At the HSE06 + spin-orbit coupling level, p-type carriers in LaScTeO6 (P-31c) shows a (PF/τ)_max (300 K) of 11 ×10¹⁰ W/(m K² s), a (PF/τ)_max (600 K) of 16 ×10¹⁰ W/(m K² s) and a (PF/τ)_max (900 K) of 17 ×10¹⁰ W/(m K² s).
According to r2SCAN + spin-orbit coupling, mobile electrons in CsAlMo2O8 (cesium aluminum molybdate) (P-3m1) (remark: The electrons are so heavy that they may hop rather than move in bands, which the calculation assumes) has a (PF/τ)_max (300 K) of 14 ×10¹⁰ W/(m K² s), a (PF/τ)_max (600 K) of 17 ×10¹⁰ W/(m K² s) and a (PF/τ)_max (900 K) of 15 ×10¹⁰ W/(m K² s).
According to HSE06 + spin-orbit coupling, mobile electrons in CdSnSbAs (I212121) has a (PF/τ)_max (300 K) of 0.93 ×10¹⁰ W/(m K² s), a (PF/τ)_max (600 K) of 5.0 ×10¹⁰ W/(m K² s) and a (PF/τ)_max (900 K) of 12 ×10¹⁰ W/(m K² s).
At the HSE06 + spin-orbit coupling level, holes in Na2CdCl4 (Pbam) shows a (PF/τ)_max (300 K) of 22 ×10¹⁰ W/(m K² s), a (PF/τ)_max (600 K) of 29 ×10¹⁰ W/(m K² s) and a (PF/τ)_max (900 K) of 30 ×10¹⁰ W/(m K² s).
According to r2SCAN + spin-orbit coupling, mobile electrons in Ba2P2TeO9 (P-1) has a (PF/τ)_max (300 K) of 6.7 ×10¹⁰ W/(m K² s), a (PF/τ)_max (600 K) of 11 ×10¹⁰ W/(m K² s) and a (PF/τ)_max (900 K) of 13 ×10¹⁰ W/(m K² s).
According to HSE06 + spin-orbit coupling, p-type carriers in ZnIn4P4S (R3m) has a (PF/τ)_max (300 K) of 5.2 ×10¹⁰ W/(m K² s), a (PF/τ)_max (600 K) of 12 ×10¹⁰ W/(m K² s) and a (PF/τ)_max (900 K) of 20 ×10¹⁰ W/(m K² s).
According to HSE06 + spin-orbit coupling, p-type carriers in rosenhahnite (Ca3Si3O8(OH)2) (remark: The holes are so heavy that they may hop rather than move in bands, which the calculation assumes) has a (PF/τ)_max (300 K) of 4.4 ×10¹⁰ W/(m K² s) and a (PF/τ)_max (600 K) of 4.4 ×10¹⁰ W/(m K² s).
At the hybrid DFT (HSE06) level, electrons in Tb2O2Te (I4/mmm) shows a (PF/τ)_max (300 K) of 11 ×10¹⁰ W/(m K² s), a (PF/τ)_max (600 K) of 22 ×10¹⁰ W/(m K² s) and a (PF/τ)_max (900 K) of 33 ×10¹⁰ W/(m K² s).
At the HSE06 + spin-orbit coupling level, mobile electrons in m-lithium zirconate shows a (PF/τ)_max (300 K) of 8.9 ×10¹⁰ W/(m K² s), a (PF/τ)_max (600 K) of 26 ×10¹⁰ W/(m K² s) and a (PF/τ)_max (900 K) of 44 ×10¹⁰ W/(m K² s).
At the HSE06 + spin-orbit coupling level, mobile electrons in YMgScS4 (Imma) shows a (PF/τ)_max (300 K) of 6.0 ×10¹⁰ W/(m K² s), a (PF/τ)_max (600 K) of 21 ×10¹⁰ W/(m K² s) and a (PF/τ)_max (900 K) of 38 ×10¹⁰ W/(m K² s).
According to HSE06 + spin-orbit coupling, mobile electrons in LiH2C5O4 (P-1) (remark: The electrons are so heavy that they may hop rather than move in bands, which the calculation assumes) has a (PF/τ)_max (300 K) of 6.2 ×10¹⁰ W/(m K² s), a (PF/τ)_max (600 K) of 4.5 ×10¹⁰ W/(m K² s) and a (PF/τ)_max (900 K) of 3.2 ×10¹⁰ W/(m K² s).
At the r2SCAN + spin-orbit coupling level, p-type carriers in Lu3TaO7 (C2221) shows a (PF/τ)_max (300 K) of 11 ×10¹⁰ W/(m K² s), a (PF/τ)_max (600 K) of 21 ×10¹⁰ W/(m K² s) and a (PF/τ)_max (900 K) of 24 ×10¹⁰ W/(m K² s).
According to r2SCAN + spin-orbit coupling, p-type carriers in BaHI (barium hydride iodide) (P4/nmm) has a max. power factor/τ (Seebeck magnitude ≥ 100 μV/K, T = 300 K) of 3.4 ×10¹⁰ W/(m K² s) and a max. power factor/τ (Seebeck magnitude ≥ 100 μV/K, T = 600 K) of 15 ×10¹⁰ W/(m K² s).
At the HSE06 + spin-orbit coupling level, p-type carriers in Rb2KBiF6 (Fm-3m) shows a (PF/τ)_max (300 K) of 15 ×10¹⁰ W/(m K² s), a (PF/τ)_max (600 K) of 16 ×10¹⁰ W/(m K² s) and a (PF/τ)_max (900 K) of 13 ×10¹⁰ W/(m K² s).
According to r2SCAN + spin-orbit coupling, p-type carriers in Y2Ti2O5S2 (YTOS) (I4/mmm) (remark: The undoped crystal's own electrons and holes change the coefficient by 10 μV/K or more up to 10¹⁸ per cm³ at 900 K, and the second set's often at heavier doping and lower temperature too. Those values hang on the gap, and on giving electrons and holes the same relaxation time. r2SCAN usually makes a gap too narrow. HSE06 gives these bands a gap of 1.91 eV) has a (PF/τ)_max (300 K) of 5.6 ×10¹⁰ W/(m K² s), a (PF/τ)_max (600 K) of 22 ×10¹⁰ W/(m K² s) and a (PF/τ)_max (900 K) of 41 ×10¹⁰ W/(m K² s).
At the r2SCAN + spin-orbit coupling level, mobile electrons in CsNaTiO3 (Cmcm) shows a (PF/τ)_max (300 K) of 7.2 ×10¹⁰ W/(m K² s), a (PF/τ)_max (600 K) of 15 ×10¹⁰ W/(m K² s) and a (PF/τ)_max (900 K) of 18 ×10¹⁰ W/(m K² s).
At the r2SCAN + spin-orbit coupling level, mobile electrons in CoAuS2 (R-3m) (remark: The undoped crystal's own electrons and holes change the coefficient by 10 μV/K or more up to 10¹⁹ per cm³ at 600 K and up to 10²⁰ at 900 K, and the second set's often at heavier doping and lower temperature too. Those values hang on the gap, and on giving electrons and holes the same relaxation time. r2SCAN usually makes a gap too narrow. HSE06 gives these bands a gap of 1.19 eV) shows a (PF/τ)_max (300 K) of 21 ×10¹⁰ W/(m K² s), a (PF/τ)_max (600 K) of 71 ×10¹⁰ W/(m K² s) and a (PF/τ)_max (900 K) of 130 ×10¹⁰ W/(m K² s).
According to r2SCAN + spin-orbit coupling, holes in CrW3O12 (P1) has a (PF/τ)_max (300 K) of 20 ×10¹⁰ W/(m K² s), a (PF/τ)_max (600 K) of 42 ×10¹⁰ W/(m K² s) and a (PF/τ)_max (900 K) of 49 ×10¹⁰ W/(m K² s).
At the r2SCAN + spin-orbit coupling level, p-type carriers in Ag4TiSe4 (I-42m) (remark: The undoped crystal's own electrons and holes change the coefficient by 10 μV/K or more up to 10¹⁸ per cm³ at 900 K, and the second set's often at heavier doping and lower temperature too. Those values hang on the gap, and on giving electrons and holes the same relaxation time. r2SCAN usually makes a gap too narrow) shows a (PF/τ)_max (300 K) of 9.8 ×10¹⁰ W/(m K² s), a (PF/τ)_max (600 K) of 26 ×10¹⁰ W/(m K² s) and a (PF/τ)_max (900 K) of 42 ×10¹⁰ W/(m K² s).
According to HSE06 + spin-orbit coupling, mobile electrons in RbAuCl4 (rubidium tetrachloroaurate) (C2/c) (remark: The electrons are so heavy that they may hop rather than move in bands, which the calculation assumes) has a (PF/τ)_max (300 K) of 15 ×10¹⁰ W/(m K² s), a (PF/τ)_max (600 K) of 16 ×10¹⁰ W/(m K² s) and a (PF/τ)_max (900 K) of 13 ×10¹⁰ W/(m K² s).
At the HSE06 + spin-orbit coupling level, holes in ZnGaAlSe4 (I-4) shows a (PF/τ)_max (300 K) of 11 ×10¹⁰ W/(m K² s), a (PF/τ)_max (600 K) of 35 ×10¹⁰ W/(m K² s) and a (PF/τ)_max (900 K) of 54 ×10¹⁰ W/(m K² s).
At the HSE06 + spin-orbit coupling level, p-type carriers in Bi2TiO5 (Cmc21) shows a (PF/τ)_max (300 K) of 9.3 ×10¹⁰ W/(m K² s), a (PF/τ)_max (600 K) of 19 ×10¹⁰ W/(m K² s) and a (PF/τ)_max (900 K) of 23 ×10¹⁰ W/(m K² s).
At the r2SCAN + spin-orbit coupling level, holes in marcasite-type RuAs2 (Pnnm) (remark: The undoped crystal's own electrons and holes change the coefficient by 10 μV/K or more up to 10¹⁸ per cm³ at 600 K and up to 10²⁰ at 900 K, and the second set's often at heavier doping and lower temperature too. Those values hang on the gap, and on giving electrons and holes the same relaxation time. r2SCAN usually makes a gap too narrow. HSE06 gives these bands a gap of 0.97 eV) shows a (PF/τ)_max (300 K) of 37 ×10¹⁰ W/(m K² s), a (PF/τ)_max (600 K) of 94 ×10¹⁰ W/(m K² s) and a (PF/τ)_max (900 K) of 130 ×10¹⁰ W/(m K² s).
According to HSE06 + spin-orbit coupling, electrons in KAuF4 (I4/mcm) has a (PF/τ)_max (300 K) of 12 ×10¹⁰ W/(m K² s), a (PF/τ)_max (600 K) of 14 ×10¹⁰ W/(m K² s) and a (PF/τ)_max (900 K) of 12 ×10¹⁰ W/(m K² s).
According to HSE06 + spin-orbit coupling, mobile electrons in ordered Sr0.8Ca0.2O (I4/m) has a (PF/τ)_max (300 K) of 11 ×10¹⁰ W/(m K² s), a (PF/τ)_max (600 K) of 30 ×10¹⁰ W/(m K² s) and a (PF/τ)_max (900 K) of 51 ×10¹⁰ W/(m K² s).
According to r2SCAN + spin-orbit coupling, mobile electrons in Be2GeSiN4 (I-4) has a max. power factor/τ (Seebeck magnitude ≥ 100 μV/K, T = 300 K) of 6.5 ×10¹⁰ W/(m K² s).
According to HSE06 + spin-orbit coupling, mobile electrons in BiCuZrS4 (Imma) has a (PF/τ)_max (300 K) of 5.1 ×10¹⁰ W/(m K² s), a (PF/τ)_max (600 K) of 14 ×10¹⁰ W/(m K² s) and a (PF/τ)_max (900 K) of 23 ×10¹⁰ W/(m K² s).
At the r2SCAN + spin-orbit coupling level, electrons in Mg2PdO4 (Cmmm) shows a (PF/τ)_max (300 K) of 19 ×10¹⁰ W/(m K² s), a (PF/τ)_max (600 K) of 47 ×10¹⁰ W/(m K² s) and a (PF/τ)_max (900 K) of 66 ×10¹⁰ W/(m K² s).
At the r2SCAN + spin-orbit coupling level, mobile electrons in TeSe2 (C2) (remark: The undoped crystal's own electrons and holes change the coefficient by 10 μV/K or more up to 10¹⁹ per cm³ at 900 K, and the second set's often at heavier doping and lower temperature too. Those values hang on the gap, and on giving electrons and holes the same relaxation time. r2SCAN usually makes a gap too narrow. HSE06 gives these bands a gap of 1.05 eV) shows a (PF/τ)_max (300 K) of 18 ×10¹⁰ W/(m K² s), a (PF/τ)_max (600 K) of 53 ×10¹⁰ W/(m K² s) and a (PF/τ)_max (900 K) of 88 ×10¹⁰ W/(m K² s).
At the r2SCAN + spin-orbit coupling level, holes in Y3In3HfSe8 (R-3m) (remark: The undoped crystal's own electrons and holes change the coefficient by 10 μV/K or more up to 10¹⁸ per cm³ at 600 K and up to 10¹⁹ at 900 K, and the second set's often at heavier doping and lower temperature too. Those values hang on the gap, and on giving electrons and holes the same relaxation time. r2SCAN usually makes a gap too narrow. HSE06 gives these bands a gap of 0.60 eV) shows a (PF/τ)_max (300 K) of 2.5 ×10¹⁰ W/(m K² s), a (PF/τ)_max (600 K) of 6.6 ×10¹⁰ W/(m K² s) and a (PF/τ)_max (900 K) of 12 ×10¹⁰ W/(m K² s).
According to r2SCAN + spin-orbit coupling, mobile electrons in BaSr3Bi4O12 (P1) (remark: The undoped crystal's own electrons and holes change the coefficient by 10 μV/K or more up to 10¹⁸ per cm³ at 600 K and up to 10¹⁹ at 900 K, and the second set's often at heavier doping and lower temperature too. Those values hang on the gap, and on giving electrons and holes the same relaxation time. r2SCAN usually makes a gap too narrow. HSE06 gives these bands a gap of 0.96 eV) has a max. power factor/τ (Seebeck magnitude ≥ 100 μV/K, T = 300 K) of 2.9 ×10¹⁰ W/(m K² s) and a max. power factor/τ (Seebeck magnitude ≥ 100 μV/K, T = 600 K) of 20 ×10¹⁰ W/(m K² s).
At the r2SCAN + spin-orbit coupling level, p-type carriers in IrSbSe4 (C2/m) (remark: The undoped crystal's own electrons and holes change the coefficient by 10 μV/K or more up to 10¹⁸ per cm³ at 600 K and up to 10¹⁹ at 900 K, and the second set's often at heavier doping and lower temperature too. Those values hang on the gap, and on giving electrons and holes the same relaxation time. r2SCAN usually makes a gap too narrow. HSE06 gives these bands a gap of 0.95 eV) shows a (PF/τ)_max (300 K) of 15 ×10¹⁰ W/(m K² s), a (PF/τ)_max (600 K) of 36 ×10¹⁰ W/(m K² s) and a (PF/τ)_max (900 K) of 54 ×10¹⁰ W/(m K² s).